DFT results

Fe1 Ge6 Se3 Te4 (No. 160); r2SCAN+rVV10; unit-cell volume (hexagonal axes): 1003 Å³; number of formula units Z: 3
cubic Li3Bi; PET-MAD-S 1.6 (machine-learned potential); unit-cell volume: 300.0 Å³; number of atoms in the cell: 16
OsCuAl3 (P3m1); r2SCAN; cell volume V: 76.65 Å³; number of atoms in the cell: 5; volume per atom: 15.33 Å³
Na1 S1 Sb1 Se1 (No. 9); r2SCAN+rVV10; unit-cell volume (Z = 4): 419.0 Å³
Ni6 Pd1 (No. 166); MACE-MPA-0 (machine-learned potential); cell volume V (hexagonal axes, Z = 3): 245.6 Å³
Ag3Au3Sn2 (Pm); LDA; volume of the unit cell: 143.8 Å³; number of formula units Z: 1; volume per atom: 17.98 Å³
Cs2AgSbBr6 double perovskite (No. 225); vdW-DF; volume of the unit cell: 1506 Å³; number of formula units Z: 4
Sr5 Tl3 (No. 140); r2SCAN; volume of the unit cell: 1259 Å³; number of atoms in the cell: 32
InSb2Se4Br (C2/m); r2SCAN; unit-cell volume: 921.3 Å³; number of formula units Z: 4
Hf1 N4 Sr2 Zr1 (No. 12); PET-OMat-S (machine-learned potential); conventional cell volume (16 atoms): 233.5 Å³
PbCdTe2 (R-3m); PET-MAD-S 1.6 (machine-learned potential); volume of the unit cell (hexagonal axes): 377.4 Å³; number of formula units Z: 3
Ag4Al3 (I4mm); r2SCAN; unit cell volume: 232.6 Å³; number of formula units Z: 2
Tl2NiVF6 (I4/mmm); PBE; cell volume V: 303.4 Å³; number of atoms in the cell: 20
Pb3 S1 Te2 (No. 164); WC; unit cell volume (Z = 1): 186.8 Å³; volume per atom: 31.13 Å³
half-Heusler LiZnN; rSCAN; conventional cell volume: 115.4 Å³; number of formula units Z: 4
Na1 S3 Tl1 (No. 36); r2SCAN+rVV10; unit cell volume: 484.6 Å³; number of formula units Z: 4
CsCl-type ThBi; PBE; cell volume (Z = 1): 61.32 Å³
Hf1 Mo1 Ta1 W1 (No. 47); PBEsol; cell volume: 68.16 Å³; number of atoms in the cell: 4; volume per atom: 17.04 Å³
Al5 Co1 Ni1 Ti4 (No. 6); PBEsol; unit-cell volume (11 atoms): 166.1 Å³
Al1 Li1 P3 Ta1 (No. 40); PET-MAD-S 1.6 (machine-learned potential); unit-cell volume: 480.0 Å³; number of atoms in the cell: 24
HgBeF4 (Cmcm); r2SCAN; unit cell volume (Z = 4): 315.1 Å³; volume per atom: 13.13 Å³
Al3 Fe2 Ni1 (No. 164); EAM (force field); unit cell volume (Z = 1): 80.48 Å³; volume per atom: 13.41 Å³
Cd2 Pb1 S3 (No. 65); AM05; unit cell volume (12 atoms): 295.5 Å³
Ba1 O12 Sr1 Ta4 (No. 10); r2SCAN; unit cell volume: 244.7 Å³; number of formula units Z: 1